First-principles data

We ran r2SCAN on Zr4CuC2 in No. 63 and found that its states at the Fermi level is 0.59 per eV per atom.
We ran PBEsol on a neutral Ge interstitial (Ge_i) in Sr3Cu2Ge3 in No. 63 (supercell size: 32 atoms) (remark: doubtful: it relaxed to a cell whose proportions differ from the given one's by over 8%) and found that its density of states within about 0.4 eV of the Fermi level is 0.497 states/eV per atom.
When Bi4GeTe7 in P-3m1 is calculated with r2SCAN with spin–orbit coupling (remark: The undoped crystal's own electrons and holes change the coefficient by 10 μV/K or more up to 10¹⁹ per cm³ at 300 K, up to 10²⁰ at 600 K and up to 10²⁰ at 900 K, and the second set's often at heavier doping and lower temperature too. Those values hang on the gap, and on giving electrons and holes the same relaxation time. r2SCAN can close a real gap. HSE06 gives these bands a gap of 0.01 eV), the undoped conductivity over relaxation time (a, 300 K) is 0.78 ×10¹⁸ per Ω m s, the undoped conductivity over relaxation time (a, 600 K) is 3.1 ×10¹⁸ per Ω m s and the undoped conductivity over relaxation time (a, 900 K) is 6.3 ×10¹⁸ per Ω m s.
We ran r2SCAN on NiAu5 in Cmmm and found that its lattice constant a is 4.087 Å, its lattice constant b is 11.97 Å, its lattice constant c is 4.021 Å, its density is 17.61 g/cm³ and its mean distance to the nearest neighbour is 2.787 Å.
We ran r2SCAN+rVV10 on C25H32F6NO2PRu in P1 and found that its volume is 8.8 Å³/atom.
When chalcopyrite BeGeP2 is calculated with r2SCAN, the energy of formation is -0.34 eV/atom.
When Pnnm CuSe2(010) on P63mc ZnO(11-20) is calculated with r2SCAN+rVV10 (remark: this method failed a lab check: work of separation), the work of separation is 0.537 J/m².
When C6H11BrN2O in P-1 is calculated with r2SCAN+rVV10, the energy above hull is 113 meV/atom, the cohesive energy is 4.40 eV/atom and the density is 1.73 g/cm³.